Calculated properties

Compound, Symmetry, Method, Remark, Net magnetic moment [μB/formula unit]
KTl2CrF6, Fm-3m, r2SCAN meta-GGA, -, 3.0
Sr2NiZn, R3m, r2SCAN+rVV10, -, 0.00
Ca2(O2)3, R-3c, r2SCAN meta-GGA, the magnetic order is undecided, 1.00
SrCd2P2, P-3m1, HSEsol, -, 0.00